## tetragonal Ta<sub>5</sub>Mo<sub>3</sub> [P4/mmm]
PET-OMat-S (machine-learned potential) results
volume of the conventional unit cell: 137.4 Å³
number of atoms in the cell: 8

## HfPd9Ga2 [P4/mmm]
BEEF-vdW results
unit cell volume: 189.7 Å³
number of atoms in the cell: 12
volume per atom: 15.81 Å³

## tetragonal LiMg<sub>2</sub>NTe [P4/mmm]
GGA-PBE results
cell volume: 81.15 Å³
number of formula units Z: 1

## TlHIBr [Ima2]
GGA-PBEsol results
cell volume V: 470.3 Å³
number of formula units Z: 4

## tetragonal NaVN<sub>2</sub> [P4/nmm]
r²SCAN results
unit cell volume: 101.1 Å³
number of atoms in the cell: 8

## orthorhombic barium orthoplumbate [Pbam]
r²SCAN results
unit-cell volume (Z = 2): 250.3 Å³

## tetragonal CeAl<sub>4</sub> [I4/mmm]
r²SCAN results
volume of the conventional unit cell: 205.7 Å³
number of formula units Z: 2

## triclinic NbKrIBr<sub>4</sub> [P-1]
r2SCAN+rVV10 results
conventional cell volume: 477.3 Å³
number of atoms in the cell: 14

## InGa2AlAs4 [I-42m]
GGA-PBEsol results
unit-cell volume: 384.6 Å³
number of atoms in the cell: 16

## trigonal germanium ditelluride [P-3m1]
optB86b-vdW results
unit-cell volume (3 atoms): 82.92 Å³
volume per atom: 27.64 Å³

## tetragonal LiCuS [P4<sub>2</sub>/mmc]
GGA-PBEsol results
cell volume: 83.41 Å³
number of formula units Z: 2

## orthorhombic VTaO<sub>4</sub> [Cmmm]
GGA-PBE results
volume of the conventional unit cell (12 atoms): 135.4 Å³